Computed values

formula  space group  theory  remark  ratio of bulk to shear moduli (K/G)  longitudinal wave velocity [km/s]  sound velocity v$_{T}$ (shear mode) [km/s]  average sound speed v$_{avg}$ [km/s]  θ$_{Debye}$ [K]  minimum phonon thermal conductivity [W/(m·K)]
CoFe$_{5}$Ge$_{6}$  No. 10  r²SCAN  metallic, and in good metals electrons carry most of the heat  1.70  5.47  3.14  3.49  426  1.1
Cs3Mo6O2(PO4)2(P2O7)4  P-1  r2SCAN+U  metallic, and in good metals electrons carry most of the heat  1.29  5.14  3.17  3.50  423  1.1
Ba$_{3}$Ge$_{16}$Ir$_{4}$  No. 139  r²SCAN  metallic, and in good metals electrons carry most of the heat  3.08  4.05  1.93  2.17  234  0.58
Ti2Pt3Zn  C2/m  r²SCAN  metallic, and in good metals electrons carry most of the heat  2.38  4.87  2.53  2.83  342  0.91
C$_{22}$H$_{24}$La$_{2}$O$_{16}$  No. 2  r2SCAN+rVV10  -  2.99  3.67  1.77  1.98  272  0.85
MgCuP2O7  #5  r²SCAN  -  2.09  7.36  3.98  4.44  600  1.8
In$_{4}$LaRh  No. 63  r²SCAN  metallic, and in good metals electrons carry most of the heat  2.24  3.84  2.03  2.27  235  0.53
C6H10BaNiO11  Cc  r2SCAN+U+rVV10  -  1.91  4.08  2.27  2.52  347  1.0
Ba3LaO4  C2/m  r²SCAN  metallic, and in good metals electrons carry most of the heat  1.94  4.69  2.59  2.89  317  0.75
Ca4Ga3Si  Pmm2  r²SCAN  metallic, and in good metals electrons carry most of the heat  1.52  5.07  3.00  3.33  336  0.71
Ca$_{4}$P$_{4}$Si  No. 137  r²SCAN  -  1.61  6.63  3.86  4.29  448  0.98
Au$_{6}$LaZn$_{6}$  No. 71  r²SCAN  metallic, and in good metals electrons carry most of the heat  5.64  3.24  1.23  1.39  161  0.48